{"compound": "GeSn2N4", "space_group": "P21/m", "method": "DFT-r2SCAN", "unit cell volume (14 atoms) [Å³]": 213.0}
{"compound": "Ge3S2Se4", "space_group": "P-3m1", "method": "r2SCAN+D3(BJ)", "unit cell volume (9 atoms) [Å³]": 195.6, "volume per atom [Å³]": 21.73}
{"compound": "tetragonal CaSr", "space_group": "P4/mmm", "method": "DFT-PBE", "unit-cell volume [Å³]": 96.54, "number of formula units Z": 1, "volume per atom [Å³]": 48.27}
{"compound": "trigonal MoO9W2", "space_group": "P-3m1", "method": "PET-OMAD-S (machine-learned potential)", "cell volume V [Å³]": 164.8, "number of atoms in the cell": 12}
{"compound": "trigonal AgBLi2", "space_group": "P3m1", "method": "DFT-r2SCAN", "volume of the unit cell (Z = 2) [Å³]": 112.3}
{"compound": "tetragonal H10Y7Zn2", "space_group": "I4/mmm", "method": "DFT-r2SCAN", "volume of the conventional unit cell (Z = 2) [Å³]": 534.3}
{"compound": "tetragonal Cl6Cs4Tl", "space_group": "P4/mnc", "method": "r2SCAN+rVV10", "unit cell volume (Z = 2) [Å³]": 777.9}
{"compound": "CuPt-ordered AsGa2P", "method": "GFN1-xTB (tight binding)", "unit cell volume (hexagonal axes) [Å³]": 277.9, "number of formula units Z": 3, "volume per atom [Å³]": 23.16}
{"compound": "tetragonal BeMgP4Pb2", "space_group": "I-4", "method": "SG4", "cell volume V [Å³]": 367.2, "number of formula units Z": 2, "volume per atom [Å³]": 22.95}
{"compound": "monoclinic AlIn5N3Sb3", "space_group": "Pm", "method": "DFT-PBE", "volume of the conventional unit cell [Å³]": 297.8, "number of atoms in the cell": 12, "volume per atom [Å³]": 24.82}
{"compound": "monoclinic C2N5Ti7", "space_group": "C2/m", "method": "DFT-PBEsol", "cell volume V [Å³]": 265.1, "number of formula units Z": 2, "volume per atom [Å³]": 9.467}
{"compound": "orthorhombic GdS3Sc", "space_group": "Pnma", "method": "DFT-PBEsol", "unit cell volume (20 atoms) [Å³]": 414.2}
{"compound": "rhombohedral B2NP", "space_group": "R-3m", "method": "DFT-PBEsol", "unit cell volume (hexagonal axes) [Å³]": 91.30, "number of atoms in the cell": 12}
{"compound": "monoclinic Al5Ga7", "space_group": "C2/m", "method": "DFT-r2SCAN", "conventional cell volume (24 atoms) [Å³]": 404.4, "volume per atom [Å³]": 16.85}
{"compound": "trigonal AmLi3P2", "space_group": "P-3m1", "method": "DFT-r2SCAN", "cell volume V (Z = 1) [Å³]": 100.0}
{"compound": "HfZr2PtTe8", "space_group": "P2/m", "method": "DFT (LDA)", "volume of the unit cell (Z = 1) [Å³]": 328.1, "volume per atom [Å³]": 27.34}
{"compound": "rhombohedral O3SrZr", "space_group": "R3c", "method": "MS-B86bl", "volume of the conventional unit cell (hexagonal axes, 30 atoms) [Å³]": 428.0}
{"compound": "Ta2CO", "space_group": "P3m1", "method": "r2SCAN+D3(BJ)", "cell volume V (4 atoms) [Å³]": 53.86, "volume per atom [Å³]": 13.46}
{"compound": "tetragonal LaRuSi", "space_group": "P4/nmm", "method": "DFT-PBEsol", "cell volume (6 atoms) [Å³]": 124.7, "volume per atom [Å³]": 20.78}
{"compound": "SnBiSbS4", "space_group": "R3m", "method": "rVV10", "cell volume (hexagonal axes, Z = 3) [Å³]": 544.6}
{"compound": "tetragonal Br4CaNa2", "space_group": "I4/mmm", "method": "rMS-RPBEl", "cell volume V (14 atoms) [Å³]": 533.7, "volume per atom [Å³]": 38.12}
{"compound": "TiWMoReS8", "space_group": "Pmm2", "method": "GFN1-xTB (tight binding)", "remark": "doubtful: it relaxed to a cell whose proportions differ from the given one's by over 8%", "unit cell volume [Å³]": 200.8, "number of formula units Z": 1}
{"compound": "SrIrZn2", "space_group": "Cm", "method": "BEEF-vdW", "unit-cell volume [Å³]": 183.9, "number of formula units Z": 2, "volume per atom [Å³]": 22.99}
{"compound": "rhombohedral La2S3", "space_group": "R-3c", "method": "r2SCAN+rVV10", "unit cell volume (hexagonal axes) [Å³]": 881.7, "number of atoms in the cell": 30}
{"compound": "hexagonal N2NbZr", "space_group": "P-6m2", "method": "DFT-PBE", "unit cell volume [Å³]": 53.76, "number of formula units Z": 1, "volume per atom [Å³]": 13.44}
{"compound": "orthorhombic Al2NP", "space_group": "Pmn2_1", "method": "MACE-MPA-0 (machine-learned potential)", "unit cell volume [Å³]": 118.5, "number of atoms in the cell": 8}
{"compound": "orthorhombic Co8Fe5Ir", "space_group": "Amm2", "method": "DFT-PBEsol", "cell volume (Z = 2) [Å³]": 306.8}
{"compound": "tetradymite-type Sb2SeTe2", "method": "rev-vdW-DF2", "conventional cell volume (hexagonal axes, Z = 3) [Å³]": 463.6}
{"compound": "ZrTi4N5", "space_group": "I4/m", "method": "CHGNet 0.3.0 (machine-learned potential)", "conventional cell volume [Å³]": 203.2, "number of formula units Z": 2}
{"compound": "orthorhombic Lu2Pt", "space_group": "Pnma", "method": "DFT-r2SCAN", "unit cell volume (Z = 4) [Å³]": 277.2}
{"compound": "monoclinic Ba6NP2", "space_group": "P2_1/c", "method": "r2SCAN+rVV10", "unit cell volume (18 atoms) [Å³]": 635.4, "volume per atom [Å³]": 35.30}
{"compound": "monoclinic Al3GaN4", "space_group": "C2/m", "method": "DFT-PBEsol", "unit cell volume [Å³]": 137.1, "number of formula units Z": 2}